hybrid DFT (HSE06) run on a-Al0.52Si0.24Ta0.24Ox (remark: a learned potential made the glass) finished: computed band gap (tail states included) = 5.077 eV
hybrid DFT (HSE06) run on a-Si-Y-Ti-O-N (cation ratio Si:Y:Ti = 48:45:7, N/(N+O) = 0.15) (remark: a learned potential made the glass) finished: computed band gap (tail states included) = 4.166 eV